Computed values

[r2SCAN] SrInGaF6 (strontium indium gallium fluoride) in P312, No. 149: electron mass (in the ab plane) = 0.78 m_e, electron mass (along c) = 0.58 m_e
[r2SCAN+U] CaZnCo2F8 (calcium zinc cobalt fluoride) in Cmmm, No. 65: largest spin moment within a sphere = 2.64 μB
[r2SCAN+rVV10] LaCu2(10-11)/BAs(110): shortest distance across = 2.10 Å, interface dipole = -1.79 eV
[HSE06] non-crystalline ZrO (atomic ratio Zr:O = 33.3:66.7), substitutional C impurity at the O site (remark: this method missed its lab check; a learned potential made the glass): standard deviation over sites of the vertical level above valence band (charge -2 to -1) = 0.24 eV
[r2SCAN] TaRhGe (tantalum rhodium germanide) in P-6m2, No. 187: electrons per atom (filled shells, Ta 5d) = 4.0, band centre from the Fermi level (filled shells, Ta 5d) = -2.99 eV, electrons per atom (filled shells, Rh 4d) = 8.3, band centre from the Fermi level (filled shells, Rh 4d) = -3.48 eV, electrons per atom (filled shells, Ge 4s) = 1.3, band centre from the Fermi level (filled shells, Ge 4s) = -9.81 eV
[r2SCAN] Ho2CrS4 (holmium chromium sulfide) in Pca2_1, No. 29: hole mass (along b) = 1.5 m_e, hole mass (along a) = 4.0 m_e, hole mass (along c) = 4.6 m_e
[G0W0@HSE06] PbCd3O6H4F2 in P2/m, No. 10: least direct gap by G0W0 from HSE06 = 3.01 eV, excess of the least direct gap over the band gap by G0W0 from HSE06 = 0.00 eV
[r2SCAN] hcp elemental iron in P6_3/mmc, No. 194, (20-21) slab (remark: perhaps lowered by a distortion): surface energy = 1.81 J/m2 [experiment: Fe (Im-3m): mean surface energy = 2 J/m²]
[r2SCAN] rock-salt holmium(III) nitride: highest polar longitudinal frequency = 534 cm-1
[r2SCAN] GaAlN2 (gallium aluminum nitride) in Pmc2_1, No. 26: percent change of axes for 1 percent of volume (a) = 0.33, percent change of axes for 1 percent of volume (b) = 0.33, percent change of axes for 1 percent of volume (c) = 0.34
[r2SCAN0] K3B6O10Br in R3m, No. 160, on the r2SCAN structure: calculated least direct gap = 7.69 eV
[r2SCAN+rVV10 with HSE06 band edges] chalcostibite copper antimony disulphide, Sb vacancy, in the growth that favours it most (remark: further charges may be stable): formation energy with Fermi level at valence band top (charge +1) = 2.01 eV, formation energy with Fermi level at valence band top (charge -1) = 2.78 eV, formation energy with Fermi level at valence band top (charge -3) = 3.69 eV